DFT results

With r²SCAN+rVV10, we obtain for P2/c ScTaO4(11-1) on P21/m Zn3Mo2O9(101) a work of separation W_sep of 1.01 J/m^2, a closest atomic contact across the interface of 1.97 Å and an interface dipole of 0.51 eV.
With r²SCAN+rVV10, we obtain for I4/mcm W5Si3(100) on Fm-3m CaO(100) (remark: this method failed a lab check: work of separation) a work of separation W_sep of 2.00 J/m^2.
With r²SCAN+rVV10, we obtain for P4/nmm ZrSiS(001) on Pmc21 AlGaN2(010) [wurtzite (10-10)] (remark: this method failed a lab check: work of separation) a work of separation W_sep of 0.729 J/m^2.
With r²SCAN+rVV10, we obtain for Cm ScAl3N4(010) [wurtzite (11-20)] on R-3m Al4C3(0001) a work of separation W_sep of 1.49 J/m^2, a closest atomic contact across the interface of 1.90 Å and an interface dipole of 0.11 eV.
Calculations on I-42d CaGeN2(100) on C2/c Nb2O5(100) with r²SCAN+rVV10 yield a work of separation W_sep of 2.48 J/m^2, a closest atomic contact across the interface of 1.81 Å and an interface dipole of -1.36 eV.
With r²SCAN+rVV10, we obtain for MoB₂ (10-14) [R-3m] covered by Nb₂GaC (0001) [P6₃/mmc], coincidence cell 2 a work of separation W_sep of 5.08 J/m^2, a closest atomic contact across the interface of 2.32 Å and a junction contact potential of 0.0910 eV.
Calculations on Sr₃BiN (100) [Pm-3m] covered by KF (100) [Fm-3m] with r²SCAN+rVV10 yield a work of separation W_sep of 0.460 J/m^2, a closest atomic contact across the interface of 2.52 Å and an interface dipole of -1.47 eV.
With r²SCAN+rVV10, we obtain for CsPbF₃ (100) [Pm-3m] covered by TaN (10-11) [P-62m] (remark: this method failed a lab check: work of separation) a work of separation W_sep of 1.25 J/m^2.
With r²SCAN+rVV10, we obtain for MoTe₂ (0001) [P6₃/mmc] covered by RbI (100) [Fm-3m], coincidence cell 2 a work of separation W_sep of 0.211 J/m^2, a closest atomic contact across the interface of 3.85 Å and an interface dipole of -0.170 eV.
Calculations on W₂B (211) [I4/mcm] covered by TiN (100) [Fm-3m] with r²SCAN+rVV10 yield a work of separation W_sep of 2.58 J/m^2, a closest atomic contact across the interface of 2.16 Å and a junction contact potential of -2.15 eV.
With r²SCAN+rVV10, we obtain for Pnma BiCuS2(001) on Fm-3m GeTe(100) a work of separation W_sep of 0.38 J/m^2 and a closest atomic contact across the interface of 2.59 Å.
Calculations on SrBi₂O₄ (100) [C2/m] covered by NaBr (100) [Fm-3m] with r²SCAN+rVV10 yield a work of separation W_sep of 0.252 J/m^2, a closest atomic contact across the interface of 2.64 Å and an interface dipole of 0.590 eV.
Calculations on Si₃N₄ (10-10) [P31c] covered by MoP (0001) [P-6m2] with r²SCAN+rVV10 (remark: this method failed a lab check: work of separation) yield a work of separation W_sep of 3.40 J/m^2.
With r²SCAN+rVV10, we obtain for TiW (110) [Fd-3m] [bcc (110)] covered by SrPd₂ (110) [Fd-3m] a work of separation W_sep of 3.41 J/m^2, a closest atomic contact across the interface of 2.38 Å and a junction contact potential of -0.78 eV.
Calculations on AgCuS (010) [Cmcm] covered by Rb₂Te (110) [Fm-3m] with r²SCAN+rVV10 yield a work of separation W_sep of 0.725 J/m^2, a closest atomic contact across the interface of 2.52 Å and an interface dipole of -2.26 eV.
Calculations on Ge₂As₂Te₅ (0001) [P-3m1] covered by Nb₂AlC (0001) [P6₃/mmc] with r²SCAN+rVV10 (remark: this method failed a lab check: work of separation) yield a work of separation W_sep of 2.57 J/m^2.
With r²SCAN+rVV10, we obtain for HfH₂ (101) [I4/mmm] covered by MnIr (110) [P4/mmm] a work of separation W_sep of 3.54 J/m^2, a closest atomic contact across the interface of 1.80 Å and a junction contact potential of 1.21 eV.
Calculations on Pna21 ZnGeN2(010) on Cmcm Ta3N5(110) with r²SCAN+rVV10 yield a work of separation W_sep of 1.77 J/m^2, a closest atomic contact across the interface of 1.88 Å and an interface dipole of 0.429 eV.
Calculations on Sb₂S₃ (100) [Pnma] covered by PbTe (110) [Fm-3m] with r²SCAN+rVV10 yield a work of separation W_sep of 0.277 J/m^2, a closest atomic contact across the interface of 2.99 Å and an interface dipole of 0.00563 eV.
Calculations on I4/mmm MoSi2(001) on Pmc21 AlGaN2(010) [wurtzite (10-10)] with r²SCAN+rVV10 (remark: this method failed a lab check: work of separation) yield a work of separation W_sep of 2.95 J/m^2.
With r²SCAN+rVV10, we obtain for Cd (0001) [P6₃/mmc] covered by PtIn₂ (111) [Fm-3m] a work of separation W_sep of 1.23 J/m^2, a closest atomic contact across the interface of 2.88 Å and a junction contact potential of 0.407 eV.
Calculations on CoPt (001) [P4/mmm] covered by MgPd (110) [Pm-3m], coincidence cell 4 with r²SCAN+rVV10 yield a work of separation W_sep of 3.51 J/m^2, a closest atomic contact across the interface of 2.64 Å and a junction contact potential of -1.10 eV.
Calculations on RbCl (100) [Fm-3m] covered by LaP (100) [Fm-3m] with r²SCAN+rVV10 yield a work of separation W_sep of 0.282 J/m^2, a closest atomic contact across the interface of 3.18 Å and an interface dipole of 0.791 eV.
With r²SCAN+rVV10, we obtain for InNbO₄ (110) [P2/c] covered by La₂Zr₂O₇ (110) [Fd-3m] a work of separation W_sep of 1.58 J/m^2, a closest atomic contact across the interface of 2.09 Å and an interface dipole of -1.14 eV.
Calculations on ZnSb (100) [Pbca] covered by VNi₃ (001) [I4/mmm] with r²SCAN+rVV10 (remark: this method failed a lab check: work of separation) yield a work of separation W_sep of 2.88 J/m^2.
With r²SCAN+rVV10, we obtain for Mo (110)/Mo₂N (001) a work of separation W_sep of 4.32 J/m^2, a work of adhesion (limited to the metal's work of cohesion) of 4.32 J/m^2, a Young contact angle θY of 74 deg and a vertical distance across the interface of 2.17 Å.
With r²SCAN+rVV10, we obtain for Ba₃P₂O₈ (01-15) [R-3m] covered by Cu₂CdGeSe₄ (103) [I-42m] a work of separation W_sep of 0.68 J/m^2, a closest atomic contact across the interface of 1.93 Å and an interface dipole of 1.52 eV.
With r²SCAN+rVV10, we obtain for Bi₂Te₂Se (0001) [R-3m] covered by NbP (103) [I4₁md] (remark: this method failed a lab check: work of separation) a work of separation W_sep of 0.49 J/m^2.
Calculations on SrY₂O₄ (001) [Pnma] covered by CaF₂ (111) [Fm-3m] with r²SCAN+rVV10 yield a work of separation W_sep of 1.05 J/m^2, a closest atomic contact across the interface of 2.22 Å and an interface dipole of -0.215 eV.
With r²SCAN+rVV10, we obtain for ScSi (010) [Cmcm] covered by NiAl (110) [Pm-3m] a work of separation W_sep of 2.43 J/m^2, a closest atomic contact across the interface of 2.52 Å and a junction contact potential of 2.25 eV.
With r²SCAN+rVV10, we obtain for PtAs₂ (100) [Pa-3] covered by LaCuO₂ (01-12) [R-3m] a work of separation W_sep of 0.874 J/m^2, a closest atomic contact across the interface of 1.85 Å and an interface dipole of -2.34 eV.
Calculations on In (101)/MoB₂ (10−14) with r²SCAN+rVV10 yield a work of separation W_sep of 1.90 J/m^2, a work of adhesion (limited to the metal's work of cohesion) of 1.03 J/m^2, a Young contact angle θY of 0 deg and a vertical distance across the interface of 2.21 Å.